At the HSE06 level, the Nb₃Si₂(100) surface (P4/mbm, tetragonal) (6.7 Å film) shows a work function Φ of 4.20 eV.

According to PBEsol, LaCo₂Ag (P4/mmm, tetragonal) has a speed of sound (longitudinal, polycrystalline) of 4.157 km/s, a polycrystalline transverse sound velocity of 2.096 km/s and a Debye temperature from elastic constants of 276.2 K.

According to r2SCAN, Zr₂AlSi₂ (Immm, orthorhombic) has a CIELAB lightness L* of 77, an a* (CIELAB colour) of 1, a b* (CIELAB color) of 1 and a C* (CIELAB color) of 2.

According to r²SCAN+U, Cr4OF11 (P1) has an upper bound on the polarization switching barrier of 58.2 meV/atom.

According to HSE06 with spin–orbit coupling, free carriers (electrons) in Mg₂CdZnSe₄ (I4̄2m, tetragonal) has a maximum S²σ/τ at 300 K of 1.7 ×10¹⁰ W/(m K² s), a maximum S²σ/τ at 600 K of 4.6 ×10¹⁰ W/(m K² s) and a maximum S²σ/τ at 900 K of 8.2 ×10¹⁰ W/(m K² s).

At the r2SCAN level, Nb₂FeCo₉ (P4/mmm, tetragonal) shows a volume magnetization μ_0M of 1.02 T and a P(E_F) of -74 %.

At the HSE06 level, a S dopant on an O site in amorphous Hf₁₂.₅Al₂₅O₆₂.₅ (remark: this method missed its lab check; a learned potential made the glass; only 2 of 6 sites gave a value) shows a std. dev. over sites, vertical level vs. VBM, +1 → +2 of 0.19 eV and a std. dev. over sites, vertical level vs. VBM, -1 → 0 of 0.53 eV.

At the r2SCAN level, Ni₉IrGe₂ (P4/mmm, tetragonal) shows a mean net atomic charge of Ni from Bader analysis of 0.02 e, a mean net atomic charge of Ir from Bader analysis of -0.51 e and a mean net atomic charge of Ge from Bader analysis of 0.16 e.

According to r2SCAN, V₂TaNbO₈ (Cmm2, orthorhombic) (spins ferromagnetic) has a net magnetic moment μ of 0.33 Bohr magnetons per atom.

At the r2SCAN level, TiNbCu2Si4 (P4mm) (remark: metallic, and in good metals electrons carry most of the heat) shows a κ_el at 300 K from the Wiedemann–Franz relation of 38 W m-1 K-1, a Pugh ratio (K/G) of 1.40, a longitudinal sound velocity v_L of 7.33 km/s, a speed of sound (transverse waves) of 4.43 km/s, a mean sound speed of 4.90 km/s, a Debye temperature of 608 K and a glass limit of κ_lat of 1.6 W m-1 K-1.

According to r2SCAN, CoPt4Zn (P4/mmm) has a net magnetic moment μ of 0.47 Bohr magnetons per atom.

At the rVV10 level, C2N2S3 (Pnma) (at 2 GPa) shows an electron effective mass of 0.71 m0.